Simulation summary

Calculations on holes in GeSiO4 (P3121) with r2SCAN+SOC (remark: The holes are so heavy that they may hop rather than move in bands, which the calculation assumes) yield a maximum power factor per unit relaxation time (PF/τ) at 600 K of 12 ×10¹⁰ W/(m K² s) and a maximum power factor per unit relaxation time (PF/τ) at 900 K of 12 ×10¹⁰ W/(m K² s). With r2SCAN+SOC, we obtain for electrons in alpha-LiAlO2 (R-3m) a maximum power factor per unit relaxation time (PF/τ) at 300 K of 3.1 ×10¹⁰ W/(m K² s), a maximum power factor per unit relaxation time (PF/τ) at 600 K of 8.7 ×10¹⁰ W/(m K² s) and a maximum power factor per unit relaxation time (PF/τ) at 900 K of 16 ×10¹⁰ W/(m K² s). With HSE06+SOC, we obtain for CB electrons in BiCa2Sr2SbO (I4mm, #107) a maximum power factor divided by relaxation time at 900 K with a Seebeck coefficient magnitude of at least 100 μV/K of 12 ×10¹⁰ W/(m K² s). With r2SCAN+SOC, we obtain for holes in AuTe2I (Pmma) (remark: The undoped crystal's own electrons and holes change the coefficient by 10 μV/K or more up to 10²⁰ per cm³ at 300 K, up to 10²⁰ at 600 K and up to 10²⁰ at 900 K, and the second set's often at heavier doping and lower temperature too. Those values hang on the overlap, and on giving electrons and holes the same relaxation time. r2SCAN can close a real gap. HSE06 gives these bands no gap) a maximum power factor per unit relaxation time (PF/τ) at 300 K of 2.2 ×10¹⁰ W/(m K² s), a maximum power factor per unit relaxation time (PF/τ) at 600 K of 9.0 ×10¹⁰ W/(m K² s) and a maximum power factor per unit relaxation time (PF/τ) at 900 K of 17 ×10¹⁰ W/(m K² s). Calculations on electrons in Ba2ZnTeO6 (R-3m) with r2SCAN+SOC yield a maximum power factor per unit relaxation time (PF/τ) at 300 K of 2.7 ×10¹⁰ W/(m K² s), a maximum power factor per unit relaxation time (PF/τ) at 600 K of 7.6 ×10¹⁰ W/(m K² s) and a maximum power factor per unit relaxation time (PF/τ) at 900 K of 13 ×10¹⁰ W/(m K² s). Calculations on CB electrons in B1 TiC with r2SCAN+SOC (remark: The undoped crystal's own electrons and holes change the coefficient by 10 μV/K or more up to 10²¹ per cm³ at 300 K, up to 10²¹ at 600 K and up to 10²¹ at 900 K, and the second set's often at heavier doping and lower temperature too. Those values hang on the overlap, and on giving electrons and holes the same relaxation time. r2SCAN can close a real gap. HSE06 gives these bands no gap) yield a maximum power factor per unit relaxation time (PF/τ) at 300 K of 1.0 ×10¹⁰ W/(m K² s), a maximum power factor per unit relaxation time (PF/τ) at 600 K of 3.9 ×10¹⁰ W/(m K² s) and a maximum power factor per unit relaxation time (PF/τ) at 900 K of 7.3 ×10¹⁰ W/(m K² s). With HSE06+SOC, we obtain for p-type transport in Ca2GeSiN4 (I-4, #82) a maximum power factor per unit relaxation time (PF/τ) at 300 K of 29 ×10¹⁰ W/(m K² s), a maximum power factor per unit relaxation time (PF/τ) at 600 K of 50 ×10¹⁰ W/(m K² s) and a maximum power factor per unit relaxation time (PF/τ) at 900 K of 53 ×10¹⁰ W/(m K² s). Calculations on holes in Hg2Ge2As3P (C2) with r2SCAN+SOC (remark: The undoped crystal's own electrons and holes change the coefficient by 10 μV/K or more up to 10¹⁹ per cm³ at 300 K, up to 10¹⁹ at 600 K and up to 10²⁰ at 900 K, and the second set's often at heavier doping and lower temperature too. Those values, of which some even have their sign reversed, hang on the gap, and on giving electrons and holes the same relaxation time. r2SCAN usually makes a gap too narrow. HSE06 gives these bands a gap of 0.04 eV) yield a maximum power factor per unit relaxation time (PF/τ) at 300 K of 7.0 ×10¹⁰ W/(m K² s), a maximum power factor per unit relaxation time (PF/τ) at 600 K of 25 ×10¹⁰ W/(m K² s) and a maximum power factor per unit relaxation time (PF/τ) at 900 K of 48 ×10¹⁰ W/(m K² s). Calculations on CB electrons in NbAgS3 (Cmcm, #63) with HSE06+SOC yield a maximum power factor divided by relaxation time at 300 K with a Seebeck coefficient magnitude of at least 100 μV/K of 3.1 ×10¹⁰ W/(m K² s), a maximum power factor divided by relaxation time at 600 K with a Seebeck coefficient magnitude of at least 100 μV/K of 8.7 ×10¹⁰ W/(m K² s) and a maximum power factor divided by relaxation time at 900 K with a Seebeck coefficient magnitude of at least 100 μV/K of 20 ×10¹⁰ W/(m K² s). With HSE06+SOC, we obtain for p-type transport in InCuS2 (Pna21, #33) a maximum power factor per unit relaxation time (PF/τ) at 300 K of 9.7 ×10¹⁰ W/(m K² s), a maximum power factor per unit relaxation time (PF/τ) at 600 K of 29 ×10¹⁰ W/(m K² s) and a maximum power factor per unit relaxation time (PF/τ) at 900 K of 45 ×10¹⁰ W/(m K² s). Calculations on holes in Sr5(AsO4)3F (P63/m) with r2SCAN+SOC (remark: The holes are so heavy that they may hop rather than move in bands, which the calculation assumes) yield a maximum power factor per unit relaxation time (PF/τ) at 300 K of 4.1 ×10¹⁰ W/(m K² s), a maximum power factor per unit relaxation time (PF/τ) at 600 K of 5.3 ×10¹⁰ W/(m K² s) and a maximum power factor per unit relaxation time (PF/τ) at 900 K of 5.2 ×10¹⁰ W/(m K² s). With r2SCAN+SOC, we obtain for CB electrons in SnGe7Te8 (R3m, #160) (remark: The undoped crystal's own electrons and holes change the coefficient by 10 μV/K or more up to 10¹⁹ per cm³ at 600 K and up to 10¹⁹ at 900 K, and the second set's often at heavier doping and lower temperature too. Those values, of which some even have their sign reversed, hang on the gap, and on giving electrons and holes the same relaxation time. r2SCAN usually makes a gap too narrow. HSE06 gives these bands a gap of 0.53 eV) a maximum power factor per unit relaxation time (PF/τ) at 300 K of 24 ×10¹⁰ W/(m K² s), a maximum power factor per unit relaxation time (PF/τ) at 600 K of 85 ×10¹⁰ W/(m K² s) and a maximum power factor per unit relaxation time (PF/τ) at 900 K of 160 ×10¹⁰ W/(m K² s). Calculations on CB electrons in wolframite-type NbGaO4 with r2SCAN+SOC yield a maximum power factor per unit relaxation time (PF/τ) at 300 K of 20 ×10¹⁰ W/(m K² s), a maximum power factor per unit relaxation time (PF/τ) at 600 K of 45 ×10¹⁰ W/(m K² s) and a maximum power factor per unit relaxation time (PF/τ) at 900 K of 58 ×10¹⁰ W/(m K² s). Calculations on holes in Sn2GeF8 (C2/m) with r2SCAN+SOC yield a maximum power factor per unit relaxation time (PF/τ) at 300 K of 19 ×10¹⁰ W/(m K² s), a maximum power factor per unit relaxation time (PF/τ) at 600 K of 22 ×10¹⁰ W/(m K² s) and a maximum power factor per unit relaxation time (PF/τ) at 900 K of 20 ×10¹⁰ W/(m K² s). With HSE06+SOC, we obtain for CB electrons in PdCs2Sb2 (Cmcm, #63) a maximum power factor per unit relaxation time (PF/τ) at 300 K of 15 ×10¹⁰ W/(m K² s), a maximum power factor per unit relaxation time (PF/τ) at 600 K of 38 ×10¹⁰ W/(m K² s) and a maximum power factor per unit relaxation time (PF/τ) at 900 K of 55 ×10¹⁰ W/(m K² s). Calculations on electrons in Cs2NaTlF6 (Fm-3m) with r2SCAN+SOC yield a maximum power factor per unit relaxation time (PF/τ) at 300 K of 3.5 ×10¹⁰ W/(m K² s), a maximum power factor per unit relaxation time (PF/τ) at 600 K of 9.1 ×10¹⁰ W/(m K² s) and a maximum power factor per unit relaxation time (PF/τ) at 900 K of 15 ×10¹⁰ W/(m K² s).